Simulation summary

## GeSi$_3$ in P2/m
GGA-PBEsol results
lowest optical phonon at the zone centre (negative if imaginary): 81.03 cm⁻¹
mean linear thermal expansion coefficient at 300 K: 3.559 10⁻⁶/K
mean Grüneisen parameter at 300 K: 0.560
heat capacity at constant pressure at 300 K: 83.32 J/(mol K)
entropy at 298.15 K: 89.12 J/(mol K)

## TiTa$_4$Nb$_4$ in I4/mmm
r²SCAN results
energy above hull: 26 meV/atom
cohesive energy: 6.89 eV/atom
states at Fermi level: 1.32 per eV per atom
unenhanced Sommerfeld coefficient: 28.08 mJ/(mol K²)
density: 11.77 g/cm³
formation energy with spin-orbit coupling: 0.016 eV/atom

## Sc$_5$RhAu$_4$ in P4/mmm
r²SCAN results
energy above hull: 17 meV/atom
cohesive energy: 4.81 eV/atom
states at Fermi level: 0.60 per eV per atom
unenhanced Sommerfeld coefficient: 14.2 mJ/(mol K²)
density: 9.85 g/cm³
formation energy with spin-orbit coupling: -0.912 eV/atom

## NaPdPS4 in I4/mcm
r²SCAN results
vibrational entropy (50 K): 28.0 J/(mol K)
vibrational entropy (100 K): 74.2 J/(mol K)
vibrational entropy (200 K): 151.9 J/(mol K)
vibrational entropy (298 K): 208.6 J/(mol K)
vibrational entropy (600 K): 321.3 J/(mol K)
vibrational entropy (1000 K): 408.1 J/(mol K)